r²SCAN run on Ti2NbGa4 (I4/mmm) finished: energy above hull = 51 meV/atom, cohesive energy = 4.31 eV/atom, states at Fermi level = 0.48 per eV per atom, unenhanced Sommerfeld coefficient = 7.84 mJ/(mol K²), density = 7.01 g/cm³